* CdGa2O4 [Pnma], (001) surface: DFT-r2SCAN surface energy 1.21 J m-2
* Mg₄In₄Sn(001) surface [No. 139], 4.4 Å film: r2SCAN+SOC surface energy 0.57 J m-2
* SrNi₂Si₂(101) surface [No. 139], 11.2 Å film: DFT-HSE06 (remark: doubtful: it includes the strain energy of another functional's geometry) surface energy 1.13 J m-2
* Zr₂AlN MAX phase(101̄2) surface: DFT-r2SCAN surface energy 1.94 J m-2
* UPtGa(112̄1) surface [No. 189]: DFT-r2SCAN surface energy 1.34 J m-2
* Bi₃O₃S(011̄2) surface [No. 148]: DFT-r2SCAN surface energy 0.20 J m-2
* Ti2SnO6 [C2/m], (010) surface: DFT-r2SCAN surface energy 0.89 J m-2
* MnF₃ (manganic fluoride) [No. 15], (100) facet, top layer half a plane of F, then F and Mn: r2SCAN+U surface energy 0.41 J m-2
* Ba₂Mn₂Bi₂O(101̄1) surface [No. 194]: r2SCAN+rVV10 surface energy 0.85 J m-2
* Zr₃AlO(130) surface [No. 63]: DFT-r2SCAN surface energy 1.63 J m-2
* KLa₂Te₃(001) surface [No. 71]: r2SCAN+rVV10 surface energy 0.42 J m-2
* Nb₄NiGe(100) surface [No. 97], no spin: DFT-r2SCAN surface energy 2.70 J m-2